Simulation summary

When Ba6N3HCl2 (P-3m1) is calculated with r²SCAN+rVV10, the average electron effective mass is 0.71 m_e.
When Zn4Se2STe (Pm) is calculated with hybrid DFT (HSE06), the average electron effective mass is 0.16 m_e.
We ran r²SCAN+rVV10 on thulium oxyiodide (TmOI) (P4/nmm) and found that its average electron effective mass is 2.00 m_e.
We ran r²SCAN+rVV10 on SnNa2K3As3 (Cmce) and found that its average electron effective mass is 0.20 m_e.